DFT results

Compound & Symmetry & Case & Functional & Remark & Result \\
\hline
Zr$_2$ON$_2$ & P1 & Al$_{\mathrm{Zr}}$ defect, Wyck. 1a, frac. coords. 0.79 0.32 0.04, most defect-favoring growth limit & r²SCAN with HSE06 band edges & - & formation energy with Fermi level at valence band top (charge +1) 3.96 eV; formation energy with Fermi level at valence band top (charge 0) 3.33 eV; formation energy with Fermi level at valence band top (charge -1) 3.94 eV \\
lithium hexathiohypodiphosphate (Li$_4$P$_2$S$_6$) & P$\bar{3}$m1 & V$_{\mathrm{S}}$ defect, 6i, frac. coords. 0.44 0.56 0.75, growth conditions minimizing the defect's E$_{form}$ & r²SCAN with HSE06 band edges & further charges may be stable & formation energy with Fermi level at valence band top (charge +2) -0.26 eV; formation energy with Fermi level at valence band top (charge +1) -0.05 eV; formation energy with Fermi level at valence band top (charge 0) 0.56 eV \\
PdZnF$_6$ & R$\bar{3}$ & V$_{\mathrm{Pd}}$ defect, in the growth environment that most promotes this defect & r²SCAN with HSE06 band edges & further charges may be stable & formation energy with Fermi level at valence band top (charge 0) 7.21 eV; formation energy with Fermi level at valence band top (charge -1) 9.14 eV; formation energy with Fermi level at valence band top (charge -2) 12.78 eV; formation energy with Fermi level at valence band top (charge -3) 16.39 eV; formation energy with Fermi level at valence band top (charge -4) 20.80 eV \\
magnesium orthotellurate (Mg$_3$TeO$_6$) & R3 & Al$_{\mathrm{Mg}}$ defect, Wyck. 3a, frac. coords. 0 0 0, most defect-favoring growth limit & r²SCAN with HSE06 band edges & further charges may be stable & formation energy with Fermi level at valence band top (charge +1) -2.51 eV; formation energy with Fermi level at valence band top (charge -1) 6.34 eV \\
Ag2CuAsO4 & P1 & O vacancy, site 1a at 0.75 0.38 0.77, in the growth that favours it most & r²SCAN with HSE06 band edges & further charges may be stable & formation energy with Fermi level at valence band top (charge 0) 0.87 eV \\
GaAl2N3 & Cc & interstitial Al, in the growth that favours it most & r²SCAN with HSE06 band edges & - & formation energy with Fermi level at valence band top (charge +3) -1.18 eV; formation energy with Fermi level at valence band top (charge +2) 2.44 eV; formation energy with Fermi level at valence band top (charge +1) 5.76 eV; formation energy with Fermi level at valence band top (charge 0) 9.92 eV; formation energy with Fermi level at valence band top (charge -1) 14.59 eV \\
BaCuSF & P4/nmm & interstitial H, in the growth that favours it most & r²SCAN with HSE06 band edges & further charges may be stable & formation energy with Fermi level at valence band top (charge +1) 0.87 eV; formation energy with Fermi level at valence band top (charge 0) 2.39 eV; formation energy with Fermi level at valence band top (charge -1) 3.74 eV \\
AuK$_5$P$_2$ & P6$_3$/mmc & V$_{\mathrm{P}}$ defect, in the growth environment that most promotes this defect & r²SCAN+rVV10 with HSE06 band edges & - & formation energy with Fermi level at valence band top (charge +2) 0.64 eV; formation energy with Fermi level at valence band top (charge +1) 0.27 eV; formation energy with Fermi level at valence band top (charge 0) 1.38 eV; formation energy with Fermi level at valence band top (charge -1) 2.84 eV; formation energy with Fermi level at valence band top (charge -2) 4.59 eV \\
TlVO$_9$S$_2$ & P2$_1$2$_1$2$_1$ & Cl$_{\mathrm{O}}$ defect, Wyck. 4a, frac. coords. 0.21 0.23 0.62, most defect-favoring growth limit & r²SCAN with HSE06 band edges & further charges may be stable & formation energy with Fermi level at valence band top (charge 0) 1.54 eV; formation energy with Fermi level at valence band top (charge -1) 4.87 eV \\
α-tin(II) selenide & - & As$_{\mathrm{Se}}$ defect, in the growth environment that most promotes this defect & r²SCAN+rVV10 with HSE06 band edges & further charges may be stable & formation energy with Fermi level at valence band top (charge 0) 0.87 eV; formation energy with Fermi level at valence band top (charge -1) 0.88 eV \\
Cd$_4$Te$_3$S & Pmn2$_1$ & V$_{\mathrm{Te}}$ defect, Wyck. 2a, frac. coords. 0 0.16 0.62, most defect-favoring growth limit & r²SCAN+rVV10 with HSE06 band edges & further charges may be stable & formation energy with Fermi level at valence band top (charge +2) -0.06 eV; formation energy with Fermi level at valence band top (charge +1) 1.25 eV; formation energy with Fermi level at valence band top (charge 0) 1.68 eV \\
chalcopyrite zinc germanium diarsenide & I$\bar{4}$2d & O$_{\mathrm{As}}$ defect, in the growth environment that most promotes this defect & r²SCAN with HSE06 band edges & - & formation energy with Fermi level at valence band top (charge 0) 1.89 eV; formation energy with Fermi level at valence band top (charge -1) 2.34 eV \\
CdMgTe$_2$ & P$\bar{4}$m2 & V$_{\mathrm{Te}}$ defect, in the growth environment that most promotes this defect & r²SCAN+rVV10 with HSE06 band edges & further charges may be stable & formation energy with Fermi level at valence band top (charge +2) 0.02 eV; formation energy with Fermi level at valence band top (charge +1) 1.53 eV; formation energy with Fermi level at valence band top (charge 0) 2.12 eV; formation energy with Fermi level at valence band top (charge -1) 4.30 eV; formation energy with Fermi level at valence band top (charge -2) 6.43 eV \\
monoclinic indium(II) selenide & C2/m & H$_{\mathrm{i}}$ defect, in the growth environment that most promotes this defect & r²SCAN+rVV10 with HSE06 band edges & - & formation energy with Fermi level at valence band top (charge +1) 1.02 eV; formation energy with Fermi level at valence band top (charge -1) 2.92 eV \\
Hf$_2$CN$_4$ & P$\bar{3}$m1 & Hf$_{\mathrm{i}}$ defect, in equilibrium with the competing phases the host would decompose into & r²SCAN with HSE06 band edges & - & formation energy with Fermi level at valence band top (charge -2) 13.03 eV; formation energy with Fermi level at valence band top (charge -3) 16.50 eV; formation energy with Fermi level at valence band top (charge -4) 20.78 eV \\
InGa3N4 & P-43m & Ga on In's site, in equilibrium with the phases into which the crystal would decompose & r²SCAN with HSE06 band edges & Its formation energy is below zero at every Fermi level, so either the crystal takes up this defect in bulk, or a competing phase that would limit it isn't listed & formation energy with Fermi level at valence band top (charge 0) -0.35 eV \\
high-temperature clinoenstatite (MgSiO3) & C2/c & Si vacancy, in the growth that favours it most & r²SCAN with HSE06 band edges & further charges may be stable & formation energy with Fermi level at valence band top (charge +2) 3.81 eV; formation energy with Fermi level at valence band top (charge +1) 4.47 eV; formation energy with Fermi level at valence band top (charge 0) 5.98 eV; formation energy with Fermi level at valence band top (charge -1) 9.17 eV; formation energy with Fermi level at valence band top (charge -3) 13.98 eV; formation energy with Fermi level at valence band top (charge -4) 17.95 eV \\
sphene (calcium titanosilicate) & C2/c & V$_{\mathrm{O}}$ defect, at (0, 0.07, 0.25), Wyckoff 4e, for the growth condition that minimizes the defect's E$_f$ & r²SCAN with HSE06 band edges & further charges may be stable & formation energy with Fermi level at valence band top (charge +2) -6.71 eV; formation energy with Fermi level at valence band top (charge +1) -2.89 eV \\
AlICl$_6$ & P2$_1$ & Li$_{\mathrm{i}}$ defect, in equilibrium with the competing phases the host would decompose into & r²SCAN+rVV10 with HSE06 band edges & further charges may be stable & formation energy with Fermi level at valence band top (charge +1) -0.41 eV \\
Ca$_4$P$_6$O$_{19}$ & P$\bar{1}$ & N$_{\mathrm{O}}$ defect, 2i, frac. coords. 0.39 0.73 0.72, growth conditions minimizing the defect's E$_{form}$ & r²SCAN with HSE06 band edges & - & formation energy with Fermi level at valence band top (charge +1) 1.91 eV; formation energy with Fermi level at valence band top (charge 0) 2.16 eV; formation energy with Fermi level at valence band top (charge -1) 4.07 eV \\
arsenopyrite iron sulfarsenide & - & V$_{\mathrm{As}}$ defect, in the growth environment that most promotes this defect & r²SCAN with HSE06 band edges & further charges may be stable & formation energy with Fermi level at valence band top (charge +1) 2.03 eV; formation energy with Fermi level at valence band top (charge 0) 2.47 eV; formation energy with Fermi level at valence band top (charge -1) 3.20 eV; formation energy with Fermi level at valence band top (charge -3) 5.79 eV \\
In$_5$Bi$_3$S$_{12}$ & C2/m & N$_{\mathrm{S}}$ defect, 4i, frac. coords. 0.19 0 0.35, growth conditions minimizing the defect's E$_{form}$ & r²SCAN with HSE06 band edges & - & formation energy with Fermi level at valence band top (charge +3) 0.36 eV; formation energy with Fermi level at valence band top (charge +2) 1.50 eV; formation energy with Fermi level at valence band top (charge +1) 2.28 eV; formation energy with Fermi level at valence band top (charge 0) 3.24 eV; formation energy with Fermi level at valence band top (charge -1) 3.80 eV \\
cubic lanthanum(III) oxide & Ia$\bar{3}$ & Cl$_{\mathrm{O}}$ defect, in the growth environment that most promotes this defect & r²SCAN with HSE06 band edges & further charges may be stable & formation energy with Fermi level at valence band top (charge +1) -2.60 eV \\
chalcopyrite-type BeSiP$_2$ & - & Si$_{\mathrm{Be}}$ defect, in the growth environment that most promotes this defect & r²SCAN with HSE06 band edges & further charges may be stable & formation energy with Fermi level at valence band top (charge +2) -1.44 eV; formation energy with Fermi level at valence band top (charge +1) 0.10 eV \\
Be2SnGeP4 & I-4 & Sb on Sn's site, in the growth that favours it most & r²SCAN with HSE06 band edges & further charges may be stable & formation energy with Fermi level at valence band top (charge +1) 0.29 eV; formation energy with Fermi level at valence band top (charge 0) 1.57 eV \\
BaPdTe & I41md & Te vacancy, in the growth that favours it most & r²SCAN+rVV10 with HSE06 band edges & - & formation energy with Fermi level at valence band top (charge +2) 2.52 eV; formation energy with Fermi level at valence band top (charge +1) 2.27 eV; formation energy with Fermi level at valence band top (charge 0) 1.58 eV \\
Cu2SiSe3 & Cc & Si on Se's site, site 4a at 0.39 0.08 0.14, in the growth that favours it most & r²SCAN with HSE06 band edges & further charges may be stable & formation energy with Fermi level at valence band top (charge -2) 3.15 eV \\
CuSrSF & P4/nmm & Sr$_{\mathrm{Cu}}$ defect, in the growth environment that most promotes this defect & r²SCAN with HSE06 band edges & - & formation energy with Fermi level at valence band top (charge +1) 2.87 eV \\
InCd$_2$AgSe$_4$ & I$\bar{4}$2m & Sr$_{\mathrm{Ag}}$ defect, in the growth environment that most promotes this defect & r²SCAN+rVV10 with HSE06 band edges & - & formation energy with Fermi level at valence band top (charge +1) 0.42 eV; formation energy with Fermi level at valence band top (charge 0) 1.60 eV \\
AlGa$_2$Sb$_3$ & I$\bar{4}$m2 & Si$_{\mathrm{Al}}$ defect, in the growth environment that most promotes this defect & r²SCAN+rVV10 with HSE06 band edges & - & formation energy with Fermi level at valence band top (charge +1) 0.24 eV; formation energy with Fermi level at valence band top (charge 0) 1.31 eV; formation energy with Fermi level at valence band top (charge -1) 2.56 eV; formation energy with Fermi level at valence band top (charge -2) 4.38 eV \\
Li2GeO3 & Cmc21 & Nd on Li's site, in the growth that favours it most & r²SCAN with HSE06 band edges & further charges may be stable & formation energy with Fermi level at valence band top (charge +2) -4.30 eV; formation energy with Fermi level at valence band top (charge +1) 0.11 eV; formation energy with Fermi level at valence band top (charge 0) 3.42 eV \\
orthorhombic YF3 & Pnma & S on F's site, site 4c at 0.48 0.25 0.91, in the growth that favours it most & r²SCAN with HSE06 band edges & further charges may be stable & formation energy with Fermi level at valence band top (charge +3) -6.14 eV; formation energy with Fermi level at valence band top (charge +2) -3.42 eV; formation energy with Fermi level at valence band top (charge +1) -0.56 eV; formation energy with Fermi level at valence band top (charge 0) 2.79 eV; formation energy with Fermi level at valence band top (charge -1) 8.05 eV \\